DFT results

- calcium lanthanum manganese oxide (CaLa<sub>7</sub>Mn<sub>8</sub>O<sub>24</sub>) in Pm: r²SCAN+U unit cell volume (Z = 1) 476.0 Å³